Calculated properties

DFT (LDA) gives a substitutional antimony impurity at the tellurium site (Sb_Te) in GaInSTe (P6̄m2, no. 187) (on 1 of 8 sublattice sites) (remark: doubtful: it includes the strain energy of another functional's geometry) a substitutional energy of 0.9 eV. DFT (r2SCAN) gives GaAlIn₃PAs₄ (C2, no. 5) ((100) biaxial strain, ε = -1.5%) a computed bandgap of 0.8 eV. r²SCAN+SOC predicts that Y₄AsP₂Se (P2/m, no. 10) has a density of electronic states g(E) within roughly 0.2 eV on either side of the Fermi level of 0.208 states/eV per atom. r²SCAN+rVV10 gives TcHg₂RbBr₈ (P1̄, no. 2) a Tc-site μ_spin magnitude (incl. SOC) of 1.54 μ_B. r²SCAN0 gives SnCa₈Ba₇O₁₆ (Pmn2₁, no. 31) a ρ of 4.91 g cm⁻³ and an E_hull (compound itself excluded from the hull) of 98 meV per atom. hybrid DFT (HSE06) predicts that V₂Te₂O₇F₂ (P1̄, no. 2) has a largest magnitude of the magnetisation integrated over one V-centred atomic sphere of 0.72 μ_B and a largest magnitude of the magnetisation integrated over one O-centred atomic sphere of 0.10 μ_B. DFT (r2SCAN) gives SrAu3Ga3 (Pmmn) a formation enthalpy of -0.5 eV/atom. DFT (r2SCAN) gives Zn₆RhMg₂ (P3̄m1, no. 164) a ratio of absorption cross-section to particle volume for a small sphere suspended in water at wavelengths of 400 to 700 nm of 14 μm²/μm³ and a ratio of absorption cross-section to particle volume for a small sphere suspended in water at wavelengths of 700 to 1350 nm of 2.8 μm²/μm³. r²SCAN+rVV10 gives C₇H₃Br₂N (C2/m, no. 12) an effective mass of electrons of 8.20 m_0. r²SCAN+rVV10 with HSE06 band edges predicts that Fm-3m BaF2(111) on P4/mbm RbAlF4(001) has a valence-band offset (BaF₂ minus RbAlF₄) of -1.36 eV and a conduction-band offset (BaF₂ minus RbAlF₄) of -2.18 eV. r²SCAN+U predicts that CeCs₃F₆ (Fm3̄m, no. 225) has a magnetization of 0.044 T. DFT (r2SCAN) predicts that Sc2In4O9 (P-3c1) has a highest polar longitudinal optical phonon frequency of 650 cm^-1.